Simulation summary

With AM05, we obtain for Sc2Cu2Ga (P4/mbm) a computed Eg of 0.00 eV.
Calculations on Zn6TiO8 (Fm-3m, no. 225) (+1.5% axial strain in the [111] direction) with WC yield an E_strained − E_unstrained of 1.229 meV per atom and a uniaxial stress σ (positive in tension) of 2.732 GPa.
With r2SCAN, we obtain for BaAgInF6 (P312, no. 149) a computed smallest direct gap of 2.93 eV.
Calculations on ScPt2Sn2 (P21/m) with r2SCAN yield a second-order elastic constant C44 of 34.1 GPa, a second-order elastic constant C55 of 34.1 GPa, a second-order elastic constant C66 of 37.6 GPa, a second-order elastic constant C15 of 14.9 GPa, a second-order elastic constant C25 of 2.6 GPa and a second-order elastic constant C35 of 17.0 GPa.
With PET-OMat-S (machine-learned potential), we obtain for Ag5GaAs (P4/mmm) a bulk elastic modulus of 71 GPa.
Calculations on KNaSO4 (P3m1, no. 156) with r2SCAN yield a formation enthalpy of -2.00 eV/atom.
With r2SCAN+rVV10, we obtain for Rb3La3ZrSe8 (R-3m, no. 166) a conduction-band effective mass parallel to the ab plane of 0.62 m_e and an effective electron mass in the c direction of 2.1 m_e.
With r2SCAN+SOC, we obtain for LaCuIn3 (I4mm, no. 107) a N(E) within ~0.2 eV of EF of 0.314 states/eV per atom.